RbNiRhBr6 (P312) was studied in r²SCAN+U+rVV10, where its magnetization equals 0.083 T. Within r2SCAN meta-GGA, Ti5MnPt6 (Immm) is found to have a magnetization of 0.035 T and a Fermi-level spin polarization of -50 %. La11Zn4Al9 (Cmmm) was studied in r2SCAN meta-GGA, where its magnetization equals 0.020 T and its Fermi-level spin polarization equals 6 %. PaOBrCl (R3m) was studied in r²SCAN+rVV10, where its magnetization equals 0.13 T and its Fermi-level spin polarization equals 100 %. Co2Pt (C2/m) was studied in r2SCAN meta-GGA, where its magnetization equals 1.35 T and its Fermi-level spin polarization equals -69 %. Within r2SCAN meta-GGA, Fe5CoGa2 (Pbam) is found to have a magnetization of 1.72 T and a Fermi-level spin polarization of 1 %. Within r2SCAN meta-GGA, MoFe4Ni15 (P4/mmm) is found to have a magnetization of 1.16 T and a Fermi-level spin polarization of -41 %. La5Si2Bi (I4/mcm) was studied in r2SCAN meta-GGA, where its magnetization equals 0.099 T and its Fermi-level spin polarization equals 36 %. NpS4Cl4 (C2/m) was studied in r²SCAN+rVV10, where its magnetization equals 0.14 T and its Fermi-level spin polarization equals 65 %. Fe2Pt (Fd-3m) was studied in r2SCAN meta-GGA, where its magnetization equals 1.80 T and its Fermi-level spin polarization equals -49 %. Ni8Pt2Sb (C2/m) was studied in r2SCAN meta-GGA, where its magnetization equals 0.39 T and its Fermi-level spin polarization equals -62 %. UW3O11 (Pmma) was studied in r²SCAN+U, where its magnetization equals 0.097 T and its Fermi-level spin polarization equals 58 %. Within r²SCAN+rVV10, FrNpTe2 (P63/mmc) is found to have a magnetization of 0.28 T. Within r²SCAN+rVV10, KLaPuCl6 (P-31c) is found to have a magnetization of 0.24 T. Zn2(O2)(SeO4)2 (P21/c) was studied in r2SCAN meta-GGA, where its magnetization equals 0.11 T. Within r²SCAN+U, CrPu(BO3)2 (R-3) is found to have a magnetization of 0.87 T. K3Be2Cl8 (R-3m) was studied in r²SCAN+rVV10, where its magnetization equals 0.036 T and its Fermi-level spin polarization equals -90 %. Within r2SCAN meta-GGA, CrFeNi6 (P4/mmm) is found to have a magnetization of 1.28 T and a Fermi-level spin polarization of 24 %. Within r²SCAN+rVV10, K2ScNpS4 (P2/m) is found to have a magnetization of 0.23 T. K2CaNpSe4 (P2/m) was studied in r²SCAN+rVV10, where its magnetization equals 0.15 T. Ca3EuBr8 (R-3m) was studied in r²SCAN+rVV10, where its magnetization equals 0.21 T. Na4Mn3CrS8 (C2/m) was studied in r2SCAN meta-GGA, where its magnetization equals 0.040 T and its Fermi-level spin polarization equals 42 %. K2CaPu3O12 (C2/m) was studied in r2SCAN meta-GGA, where its magnetization equals 0.16 T. Within r2SCAN meta-GGA, NaNpF5 (C2/c) is found to have a magnetization of 0.28 T. NaPu4Br10 (I4/m) was studied in r²SCAN+rVV10, where its magnetization equals 0.58 T and its Fermi-level spin polarization equals 100 %. Within r2SCAN meta-GGA, FeNiAl12 (Amm2) is found to have a magnetization of 0.008 T. Within r2SCAN meta-GGA, Nb12AuGa3 (Pmmm) is found to have a magnetization of 0.037 T and a Fermi-level spin polarization of 2 %. TiTa4Fe5 (P4/mmm) was studied in r2SCAN meta-GGA, where its magnetization equals 0.33 T and its Fermi-level spin polarization equals 66 %. Sc4FeAg3 (P4/mmm) was studied in r2SCAN meta-GGA, where its magnetization equals 0.077 T and its Fermi-level spin polarization equals -21 %. Tl5Pu3O12 (P-62m) was studied in r2SCAN meta-GGA, where its magnetization equals 0.16 T and its Fermi-level spin polarization equals 100 %. Mn5Ge (Cmmm) was studied in r2SCAN meta-GGA, where its magnetization equals 0.33 T and its Fermi-level spin polarization equals -2 %. Y5Pt (C2/m) was studied in r2SCAN meta-GGA, where its magnetization equals 0.067 T and its Fermi-level spin polarization equals 25 %.